{"formula": "H8 N2 O13 P4 Ti1", "sg": "P1̄", "xc": "r2SCAN+rVV10", "mh* (DOS) [m_e]": 13, "NV (300 K) [cm⁻³]": 1.1e+21, "energy separation between the two highest valence bands [eV]": 0.00}
{"formula": "Bi10 Ca2 O17", "sg": "Cm", "xc": "r2SCAN+rVV10", "mh* (DOS) [m_e]": 13, "NV (300 K) [cm⁻³]": 1.2e+21, "energy separation between the two highest valence bands [eV]": 0.00}
{"formula": "Au1 Cl6 Na1", "sg": "C2/m", "xc": "r2SCAN+rVV10", "mh* (DOS) [m_e]": 5.7, "NV (300 K) [cm⁻³]": 3.4e+20, "energy separation between the two highest valence bands [eV]": 0.24}
{"formula": "Ga1 I4 Y1", "sg": "C2/m", "xc": "r2SCAN+rVV10", "mh* (DOS) [m_e]": 0.60, "NV (300 K) [cm⁻³]": 1.2e+19, "energy separation between the two highest valence bands [eV]": 1.28}
{"formula": "Br2 Rh2 Se1 Te1", "sg": "Cm", "xc": "r2SCAN+rVV10", "mh* (DOS) [m_e]": 2.5, "NV (300 K) [cm⁻³]": 9.7e+19, "energy separation between the two highest valence bands [eV]": 0.26}
{"formula": "ordered VI₀.₅Br₁.₅", "sg": "C2/m", "xc": "r2SCAN+U+rVV10", "mh* (DOS) [m_e]": 5.9, "NV (300 K) [cm⁻³]": 3.6e+20, "spacing between the uppermost valence band and the next one of like spin [eV]": 0.03}
{"formula": "F3 O3 V2", "sg": "Cm", "xc": "r2SCAN+U+rVV10", "mh* (DOS) [m_e]": 9.0, "NV (300 K) [cm⁻³]": 6.8e+20, "spacing between the uppermost valence band and the next one of like spin [eV]": 1.71}
{"formula": "F3 O1 Sb1", "sg": "P1̄", "xc": "r2SCAN+rVV10", "mh* (DOS) [m_e]": 11, "NV (300 K) [cm⁻³]": 9.7e+20, "energy separation between the two highest valence bands [eV]": 0.01}
{"formula": "B4 F2 Hg1 O6", "sg": "P1̄", "xc": "DFT-r2SCAN", "mh* (DOS) [m_e]": 7.8, "NV (300 K) [cm⁻³]": 5.5e+20, "energy separation between the two highest valence bands [eV]": 0.01}
{"formula": "Ga2AlTe3", "sg": "C2/m", "xc": "r2SCAN+rVV10", "mh* (DOS) [m_e]": 2.2, "NV (300 K) [cm⁻³]": 7.9e+19, "energy separation between the two highest valence bands [eV]": 0.14}
{"formula": "Sn5O6", "sg": "P21/c", "xc": "r2SCAN+rVV10", "mh* (DOS) [m_e]": 1.7, "NV (300 K) [cm⁻³]": 5.8e+19, "energy separation between the two highest valence bands [eV]": 0.04}
{"formula": "SmB6O8[B(OH)3](OH)5", "sg": "P-1", "xc": "r2SCAN+rVV10", "mh* (DOS) [m_e]": 9.3, "NV (300 K) [cm⁻³]": 7.2e+20, "energy separation between the two highest valence bands [eV]": 0.02}
{"formula": "C₃H₅N₂NaO₄S", "sg": "P2₁/c", "xc": "r2SCAN+rVV10", "mh* (DOS) [m_e]": 18, "NV (300 K) [cm⁻³]": 1.9e+21, "energy separation between the two highest valence bands [eV]": 0.00}